{"formula": "Ti8CN2", "sg": "C2/m", "xc": "DFT-r2SCAN", "elastic constant C46 [GPa]": -6.2}
{"formula": "HgC12N6H8Cl2", "sg": "P-1", "xc": "r2SCAN+rVV10", "elastic constant C24 [GPa]": 2.6, "elastic constant C25 [GPa]": -0.7, "elastic constant C26 [GPa]": 0.2, "elastic constant C34 [GPa]": 1.8, "elastic constant C35 [GPa]": -1.9, "elastic constant C36 [GPa]": -1.9}
{"formula": "Mg3ZnO4", "sg": "Pmmm", "xc": "DFT-r2SCAN", "elastic constant C44 [GPa]": 138, "elastic constant C55 [GPa]": 83.9, "elastic constant C66 [GPa]": 140}
{"formula": "AgAu7Ga2", "sg": "I4/mmm", "xc": "DFT-r2SCAN", "elastic constant C11 [GPa]": 137, "elastic constant C12 [GPa]": 114, "elastic constant C13 [GPa]": 120, "elastic constant C33 [GPa]": 120, "elastic constant C44 [GPa]": 33.2, "elastic constant C66 [GPa]": 10.7}
{"formula": "Ca4In2Al", "sg": "R-3m", "xc": "DFT-r2SCAN", "elastic constant C11 [GPa]": 62.0, "elastic constant C12 [GPa]": 23.4, "elastic constant C13 [GPa]": 10.8, "elastic constant C33 [GPa]": 64.6, "elastic constant C44 [GPa]": 20.8, "elastic constant C14 [GPa]": -7.3}
{"formula": "CuC5N2H5I", "sg": "P-1", "xc": "r2SCAN+rVV10", "elastic constant C24 [GPa]": -14.2, "elastic constant C25 [GPa]": 6.2, "elastic constant C26 [GPa]": -5.8, "elastic constant C34 [GPa]": -27.9, "elastic constant C35 [GPa]": 9.4, "elastic constant C36 [GPa]": -7.5}
{"formula": "Bi4FeAl7O18", "sg": "P2", "xc": "r2SCAN+U and HSE06", "elastic constant C44 [GPa]": 83.0, "elastic constant C55 [GPa]": 99.2, "elastic constant C66 [GPa]": 60.9, "elastic constant C15 [GPa]": 0.2, "elastic constant C25 [GPa]": 4.3, "elastic constant C35 [GPa]": -0.7}
{"formula": "FeNi3Pt", "sg": "P-1", "xc": "DFT-r2SCAN", "elastic constant C45 [GPa]": -23.8, "elastic constant C46 [GPa]": -14.2, "elastic constant C56 [GPa]": 6.1}